Cu2PSe4 (space group I-42m, No. 121)
functional: r²SCAN
resistivity at 300 K (a): 110 μΩ cm
resistivity at 300 K (c): 120 μΩ cm